Li3SmTb2Te6 (C2/m)
functional: r2SCAN+rVV10
formation enthalpy: -1.53 eV atom⁻¹

zinc(II) iodide (P-3m1)
functional: rVV10
formation enthalpy: -0.81 eV atom⁻¹
experimental value: formation enthalpy = -208 kJ/mol, or -0.719 eV/atom (CdI2 type)